formula & space group & case & functional & result \\
\hline
(2$\bar{1}$$\bar{1}$2)-oriented BiCaO$_{6}$Ru surface & P$\bar{3}$1c & O termination above a half layer of CaO$_{2}$ and O & r2SCAN meta-GGA & moment within spheres of topmost atoms (Ru) 0.33 μB \\
(0001)-oriented F$_{6}$NiRu surface & R$\bar{3}$ & a half layer of Ni termination above 3 F & r2SCAN+U & moment within spheres of topmost atoms (Ni) 1.72 μB; moment within spheres of topmost atoms (Ru) 1.07 μB \\
(0001)-oriented Nb$_{3}$NiS$_{6}$ surface & P6$_{3}$22 & a half layer of Ni termination above 3 S & r2SCAN meta-GGA & moment within spheres of topmost atoms (Ni) 0.83 μB \\
(010)-oriented Ag$_{2}$F$_{7}$FeZn weberite surface & - & a half layer of F termination above a half layer of AgZn, a half layer of F and 2 F & r2SCAN+U & moment within spheres of topmost atoms (Fe) 4.04 μB \\
(112)-oriented Al$_{2}$FeMn surface & I4/mmm & Al2FeMn termination above Al2FeMn & r2SCAN meta-GGA & moment within spheres of topmost atoms (Fe) 2.68 μB; moment within spheres of topmost atoms (Mn) 3.73 μB \\
(010)-oriented farringtonite-type Co$_{2}$MgO$_{8}$P$_{2}$ surface & - & CoO (out of CoO$_{2}$) termination above PO, O (out of CoO$_{2}$) and O & r2SCAN+U & moment within spheres of topmost atoms (Co) 2.39 μB \\
(301)-oriented CoPt$_{8}$ surface & I4/mmm & CoPt$_{8}$ termination above CoPt$_{8}$ & r2SCAN meta-GGA & moment within spheres of topmost atoms (Co) 2.38 μB \\